1. La3AuGeSe7 [P63], evaluated at temperature T = 300 K: r2SCAN+rVV10 intragranular κ_lat along the a axis (grain size 100 nm) 0.85 W m-1 K-1, intragranular κ_lat along the b axis (grain size 100 nm) 0.85 W m-1 K-1, lattice thermal conductivity along the c axis within a single 100 nm grain 1.4 W m-1 K-1
2. ScCa2TaO6 [Fm-3m]: hybrid DFT (HSE06) CBM effective mass 0.54 m_0
3. C26H20N2O2S4 [P-1]: r2SCAN+rVV10 C24 -0.6 GPa, C25 -2.6 GPa, C26 2.7 GPa, C34 0.4 GPa, C35 1.9 GPa, C36 0.4 GPa
4. LaCeH2Te2 [P-6m2]: DFT (r2SCAN) atomic volume 22.6 Å³ per atom
5. Y3Ni2Zn9 [Immm]: r2SCAN+rVV10 computed E_gap 0.00 eV
6. Sr5TeSe4 [I4/m]: r2SCAN+rVV10 and r2SCAN Fröhlich α (holes) 2.13, binding energy of the hole polaron 52 meV, effective mass of the hole polaron 1.1 m_0, effective LO phonon energy ħω_LO 24 meV
7. Hf3NbMn4 [Pmmm]: DFT (r2SCAN) resistivity × MFP, worst axis 15.0 ×10⁻¹⁶ Ω m², degree of transport spin polarisation 20 %
8. Ag2Ga2TeSe3 [C2]: AMSET without the carriers' screening of phonons (r2SCAN's bands fitted to HSE06's, with spin-orbit coupling) n-type carrier mobility at 600 K computed with AMSET 257 cm2/V·s, Seebeck coefficient calculated with AMSET at 600 K and an electron concentration of 10¹⁹ cm⁻³ -143 μV K⁻¹, electron mobility μe at 600 K along the second-highest-mobility axis (AMSET) 254 cm2/V·s, intrinsic electron–polar-phonon scattering rate at 600 K 46.9 per ps, fraction of electron scattering due to polar phonons in the pure crystal at 600 K 93 %, electrical conductivity at an electron concentration of 10¹⁹ cm⁻³ and 600 K (AMSET) 285 S/cm
9. Fe6CoGe [P4/mmm]: DFT (r2SCAN) calculated density 8.16 g/cc, decomposition energy ΔEd (compound minus competing phases) 31 meV/atom, E_coh per atom 4.65 eV per atom, Fermi-level density of states 0.56 per eV per atom
10. ThTe3 [P21/m], evaluated at temperature T = 600 K: r2SCAN+rVV10 50% quantile of the κL-weighted phonon frequency distribution for a 100 nm grain size 31 1/cm, 90% quantile of the κL-weighted phonon frequency distribution for a 100 nm grain size 85 1/cm
11. Mn3SiO8 [C2/m]: DFT (r2SCAN) net magnetic moment μ 0.00 μ_B/atom
12. InGaZnO4 [P2/m], defect pair of N at the O position and W at the In position, modeled as an ordered alloy: hybrid DFT (HSE06) (remark: N_O–W_In(+7) has rearranged away from the named sites; N_O–W_In(+7) may not be converged; N_O(+4) may not be converged; W_In(+3) may not be converged) association energy (N_O•••• + W_In••• ⇌ (N_O–W_In)•••••••, positive = bound) -2.42 eV
13. SrIrIO6 [P312]: DFT (r2SCAN) ΔE(VB1–VB2) 0.01 eV
14. Bi(0001) coating on tetragonal zirconia-structured ZrO2(001): r2SCAN+rVV10 with HSE06 band edges n-type Schottky barrier 1.31 eV
15. Ta5CrFe4 [P4/mmm]: DFT (r2SCAN) elastic shear modulus 88.8 GPa, Young modulus 234 GPa, Poisson's coefficient ν 0.32, calculated density 13.6 g/cc, bulk modulus −V(∂P/∂V) 214 GPa, A^U 0.11
16. SrCl2(111)/BaMg2Sb2(0001) interface: r2SCAN+rVV10 work of separation 0.605 J m-2, closest atomic contact across the interface 2.48 angstrom, interface dipole potential step ΔV -0.0594 eV
17. WNiRh6 [C2/m]: DFT (r2SCAN) formation energy from the elements -0.10 eV per atom
18. C3H18N3Na3O9S3 [R-3]: r2SCAN+rVV10 bulk-to-shear modulus ratio 3.30, longitudinal speed of sound 4.61 km/s, shear wave velocity 2.14 km/s, Debye-averaged speed of sound 2.41 km/s, characteristic Debye temperature Θ 327 K, minimum lattice contribution to the thermal conductivity 1.0 W m-1 K-1
19. La2IrPt3Si4 [P-4m2]: DFT (r2SCAN) optical dielectric constant (real part, 633 nm) 3.3, imaginary permittivity ε″ at 633 nm 15
20. SrAg2Zn2 [I4/mmm]: DFT (r2SCAN) resistivity × MFP, worst axis 16.4 ×10⁻¹⁶ Ω m²
21. BaGaGe [P63/mmc]: DFT (r2SCAN) dNN(Ga–Ge) 2.53 angstrom, dNN(Ba–Ga) 3.44 angstrom, dNN(Ba–Ge) 3.47 angstrom
22. Au2HfIn [Fm-3m], (331) surface: DFT (r2SCAN) specific surface energy 1.05 J m-2
23. LiPt2CdH [P4/mmm]: DFT (r2SCAN) density of states at the Fermi energy 0.20 per eV per atom
24. MnRh4Zn3 [Pmmm]: DFT (r2SCAN) resistivity × MFP, worst axis 16.3 ×10⁻¹⁶ Ω m², degree of transport spin polarisation -18 %